MnPd4Ag (C2/m, #12) by r2SCAN meta-GGA -> density of states at the Fermi energy 0.50 per eV per atom
manganese silicide (P2_1/c, #14) by r2SCAN meta-GGA -> density of states at the Fermi energy 0.46 per eV per atom
Mn2CuGa4 (I4/mmm, #139) by r2SCAN meta-GGA -> density of states at the Fermi energy 0.32 per eV per atom
Pt14AgSb (Cmmm) by r2SCAN meta-GGA -> density of states at the Fermi energy 0.91 per eV per atom
Cs3PdPb4 (Pmmn, #59) by r2SCAN meta-GGA -> density of states at the Fermi energy 0.28 per eV per atom
BaPd2Si2 (C2/m, #12) by r2SCAN meta-GGA -> density of states at the Fermi energy 0.31 per eV per atom
CaAu2InAl (P4/nmm, #129) by r2SCAN meta-GGA -> density of states at the Fermi energy 0.38 per eV per atom
Sc2HfTiP4 (P2/m, #10) by r2SCAN meta-GGA -> density of states at the Fermi energy 0.47 per eV per atom
Cu2OSe (Cmcm, #63) by r2SCAN meta-GGA -> density of states at the Fermi energy 0.43 per eV per atom
Ti8GeSb2 (C2/m, #12) by r2SCAN meta-GGA -> density of states at the Fermi energy 0.63 per eV per atom
LiAgRhCl6 (P-31c, #163) by r2SCAN meta-GGA -> density of states at the Fermi energy 0.45 per eV per atom
ScZr14Ti (Amm2, #38) by r2SCAN meta-GGA -> density of states at the Fermi energy 1.18 per eV per atom
NdAgAs2 (Pnma, #62) by r2SCAN meta-GGA -> density of states at the Fermi energy 0.12 per eV per atom
Zr2Ta3W (R-3m, #166) by r2SCAN meta-GGA -> density of states at the Fermi energy 1.48 per eV per atom
Hf5Co6Al (Immm) by r2SCAN meta-GGA -> density of states at the Fermi energy 0.32 per eV per atom
CaIrGe (P2_1/c, #14) by r2SCAN meta-GGA -> density of states at the Fermi energy 0.31 per eV per atom